DFT results

Formula  Method  Remark  Result  lab value
F-43m CuCl(110) on Fm-3m ZrO2(110), fit 2  r2SCAN+rVV10 with HSE06 band edges  -  valence band discontinuity ΔEv (positive if higher in CuCl) 2.59 eV; conduction band discontinuity ΔEc (positive if higher in CuCl) -0.0395 eV  -
BaSnO3(100) grown on tetragonal BaTiO3(100)  r2SCAN+rVV10 with HSE06 band edges  -  valence band discontinuity ΔEv (positive if higher in BaSnO3) -0.468 eV; conduction band discontinuity ΔEc (positive if higher in BaSnO3) -1.17 eV  -
P63/mmc BN(0001) on Fm-3m ZrO2(111)  r2SCAN+rVV10 with HSE06 band edges  -  valence band discontinuity ΔEv (positive if higher in BN) 2.03 eV; conduction band discontinuity ΔEc (positive if higher in BN) 2.55 eV  -
I-42d AgGaS2(110) on I-42d CdSiAs2(110)  r2SCAN+rVV10  this method missed its lab check  valence band discontinuity ΔEv (positive if higher in AgGaS2) -0.63 eV; conduction band discontinuity ΔEc (positive if higher in AgGaS2) -0.17 eV  -
tetragonal HfO2(001) grown on ZnO(10-10)  r2SCAN+rVV10 with HSE06 band edges  -  valence band discontinuity ΔEv (positive if higher in HfO2) -1.11 eV; conduction band discontinuity ΔEc (positive if higher in HfO2) 2.67 eV  the interface of ZnO with HfO2: conduction band offset 2.29 eV (HfO2's edge is the higher)
CaMg2N2(0001) grown on YSF(0001)  r2SCAN+rVV10 with HSE06 band edges  -  valence band discontinuity ΔEv (positive if higher in CaMg2N2) 1.60 eV; conduction band discontinuity ΔEc (positive if higher in CaMg2N2) 1.37 eV  -
TmN(100) grown on hexagonal GaN(11-20)  r2SCAN+rVV10 with HSE06 band edges  4f levels left out  valence band discontinuity ΔEv (positive if higher in TmN) 1.30 eV; conduction band discontinuity ΔEc (positive if higher in TmN) -0.97 eV  -
Ca2Ta2O7(110) grown on BaSnO3(110)  r2SCAN+rVV10 with HSE06 band edges  -  valence band discontinuity ΔEv (positive if higher in Ca2Ta2O7) 1.54 eV; conduction band discontinuity ΔEc (positive if higher in Ca2Ta2O7) 2.67 eV  -
P63mc BeO(11-20) on F-43m YPtSb(110)  r2SCAN+rVV10 with HSE06 band edges  -  valence band discontinuity ΔEv (positive if higher in BeO) -5.22 eV; conduction band discontinuity ΔEc (positive if higher in BeO) 3.73 eV  -
WS2(0001) grown on PbSe(111)  r2SCAN+rVV10 with HSE06 band edges  -  valence band discontinuity ΔEv (positive if higher in WS2) -1.08 eV  -
KMgF3(100) grown on BiOBr(001)  r2SCAN+rVV10 with HSE06 band edges  -  valence band discontinuity ΔEv (positive if higher in KMgF3) -1.06 eV; conduction band discontinuity ΔEc (positive if higher in KMgF3) 5.95 eV  -
MgB7(010) grown on Sb2Se3(100)  r2SCAN+rVV10 with HSE06 band edges  -  valence band discontinuity ΔEv (positive if higher in MgB7) 0.559 eV; conduction band discontinuity ΔEc (positive if higher in MgB7) 1.37 eV  -